Simulation summary

Within optB88-vdW, rhombohedral LiScS2 [R-3m, No. 166] is found to have a direction-averaged hole mass mh (harmonic mean) of 0.517 m0.

Within DFT-r2SCAN, cubic Ca3Pb [Pm-3m, No. 221] is found to have a width of the photon-energy range with indefinite permittivity of 0.00 eV and a LSPR quality factor −ε′/ε″ (λ = 633 nm) of 0.00.

tetragonal HgBr [I4/mmm, No. 139] was studied in DFT (LDA), where its min. optical phonon freq. at Γ (imag. as negative) equals 34.35 cm⁻¹.

Within r2SCAN+rVV10, tetragonal ordered Ba0.5Sr0.5S [P4/nmm, No. 129] is found to have a total magnetic moment per atom of 0.00 μ_B/atom.